Computed values

orthorhombic Ba2Si (dibarium silicide) in Pnma (at 300 K) was studied in DFT-r2SCAN, where its frequency below which heat is carried in 100 nm grains (50%) equals 38 cm-1 and its frequency below which heat is carried in 100 nm grains (90%) equals 92 cm-1.
monoclinic CsLiPbSe2 in C2/m was studied in r2SCAN+rVV10, where its mean Bader basin volume (Cs) equals 40.1 Å³, its mean Bader basin volume (Li) equals 3.7 Å³, its mean Bader basin volume (Pb) equals 33.7 Å³ and its mean Bader basin volume (Se) equals 42.5 Å³.
N-type carriers in tetragonal GaInTe4Zn in I-4 was studied in HSE06 with spin–orbit coupling, where its highest power factor over relaxation time (with a coefficient of at least 100 microvolt per K, 600 K) equals 28 ×10¹⁰ W/(m K² s).
Within r2SCAN+rVV10, a (01-18)-oriented surface of rhombohedral BiSn3Te4 in R-3m is found to have a work function of 4.1 eV.